First-principles data

orthorhombic MnFeSe₂ [Pccm, no. 49] by r2SCAN+rVV10 -> largest atomic moment 4.05 μB, magnetisation 0.00 T, lead of parallel spins over the best other order -319 meV per magnetic atom